DFT-r2SCAN run on rhombohedral Pb7S2SeTe4 (No. 160) finished: unit cell volume (hexagonal axes) = 1325 Å³, number of atoms in the cell = 42
DFT-PBE run on LaSc2N3 (P-3m1) finished: unit cell volume = 82.10 Å³, number of atoms in the cell = 6
RPBE run on tetragonal AgInSe2 (silver indium selenide) (No. 140) finished: unit cell volume (16 atoms) = 415.4 Å³, volume per atom = 25.96 Å³
DFT-r2SCAN run on monoclinic LaLu5Bi2O6 (lanthanum lutetium bismuth oxide) (No. 8) finished: unit cell volume = 514.9 Å³, number of atoms in the cell = 28
AM05 run on hexagonal MoIr3 intermetallic (No. 194) finished: unit cell volume = 113.1 Å³, number of formula units Z = 2
DFT-HSE06 run on monoclinic InAl2GaP3As (No. 6) finished: unit cell volume = 177.9 Å³, number of atoms in the cell = 8
rVV10 run on hexagonal FeSbS2Se2 (No. 187) (remark: not the ground state) finished: unit cell volume = 130.9 Å³, number of formula units Z = 1
PET-OMAD-S+D3(BJ) (machine-learned potential) run on Mg2SiS4 (Fd-3m) finished: unit cell volume (Z = 8) = 1009 Å³
DFT-r2SCAN run on tetragonal NaGaO2 (sodium gallium oxide) (No. 122) finished: unit cell volume (16 atoms) = 205.3 Å³
DFT-HSE06 run on Na2CO3 (P63/mcm) finished: unit cell volume (Z = 2) = 131.7 Å³
DFT-r2SCAN run on tetragonal V4CoRu5 intermetallic (No. 123) finished: unit cell volume (10 atoms) = 133.0 Å³
DFT-PBEsol run on tetragonal Mn3Co4 intermetallic (No. 107) finished: unit cell volume = 151.0 Å³, number of atoms in the cell = 14, volume per atom = 10.78 Å³
DFT-HSE06 run on tetragonal KAgTe (potassium silver telluride) (No. 129) finished: unit cell volume = 185.9 Å³, number of formula units Z = 2
r2SCAN+rVV10 run on CdCl2-type NiBr2 finished: unit cell volume (hexagonal axes) = 228.3 Å³, number of formula units Z = 3, volume per atom = 25.37 Å³
SG4 run on trigonal Pb3Hg5S6Se2 (No. 156) finished: unit cell volume (Z = 1) = 467.6 Å³
r2SCAN+rVV10 run on Mg2CrBi (P4/nmm) finished: unit cell volume (Z = 2) = 185.6 Å³
DFT-r2SCAN run on orthorhombic W2CuGa intermetallic (No. 47) finished: unit cell volume = 57.97 Å³, number of formula units Z = 1, volume per atom = 14.49 Å³
PET-OMat-S (machine-learned potential) run on orthorhombic Hf2TaSn intermetallic (No. 40) finished: unit cell volume (16 atoms) = 331.6 Å³, volume per atom = 20.72 Å³
DFT-PBEsol run on TiMoC2 (P63/mmc) finished: unit cell volume (Z = 2) = 82.40 Å³
DFT-r2SCAN run on cubic Ba2InTcO6 (barium indium technetium oxide) (No. 225) finished: unit cell volume (40 atoms) = 557.6 Å³, volume per atom = 13.94 Å³
DFT-HSE06 run on cubic AuGa7 intermetallic (No. 225) finished: unit cell volume = 577.9 Å³, number of formula units Z = 4
DFT (LDA) run on tetragonal PdPb2 intermetallic (No. 140) finished: unit cell volume = 266.4 Å³, number of formula units Z = 4, volume per atom = 22.20 Å³
PET-OMAD-S (machine-learned potential) run on CdPbAs2 (P-4m2) finished: unit cell volume = 117.8 Å³, number of formula units Z = 1
DFT-r2SCAN run on orthorhombic NbW3Mo8 intermetallic (No. 65) finished: unit cell volume (24 atoms) = 381.1 Å³
DFT-HSE06 run on tetragonal Tl4WO5 (thallium tungsten oxide) (No. 79) finished: unit cell volume = 373.3 Å³, number of formula units Z = 2, volume per atom = 18.67 Å³
DFT-r2SCAN run on SrLa2ZnO5 (P21/c) finished: unit cell volume (36 atoms) = 544.7 Å³, volume per atom = 15.13 Å³
DFT-r2SCAN run on trigonal Mg3Cd3S5Se (No. 156) finished: unit cell volume = 295.6 Å³, number of atoms in the cell = 12
DFT-r2SCAN run on orthorhombic DyNiB4 (dysprosium nickel boride) (No. 55) finished: unit cell volume = 229.9 Å³, number of formula units Z = 4
DFT-PBE run on trigonal EuSnNP (No. 156) finished: unit cell volume (Z = 1) = 93.11 Å³
DFT-PBEsol run on orthorhombic Ag2Si (silver silicide) (No. 71) finished: unit cell volume = 96.06 Å³, number of atoms in the cell = 6
r2SCAN+rVV10+SOC run on monoclinic SrPb5Te6 (strontium lead telluride) (No. 12) finished: unit cell volume = 831.6 Å³, number of atoms in the cell = 24
DFT-r2SCAN run on L12 ThRh3 finished: unit cell volume (4 atoms) = 69.04 Å³